Calculated properties

Ca6 Cu1 Pd5 in Immm; r2SCAN; volume of the conventional unit cell: 518.4 Å³; number of atoms in the cell: 24; volume per atom: 21.60 Å³
perovskite potassium copper fluoride in I4/mcm; vdW-DF-cx; volume of the conventional unit cell: 260.0 Å³; number of formula units Z: 4